{"compound": "Ag3In", "space_group": "P-6m2", "method": "r²SCAN", "volume of the conventional unit cell [Å³]": 75.45, "number of atoms in the cell": 4}
{"compound": "K3Pt4Cd4", "space_group": "I-43m", "method": "r²SCAN", "volume of the conventional unit cell [Å³]": 592.2, "number of atoms in the cell": 22, "volume per atom [Å³]": 26.92}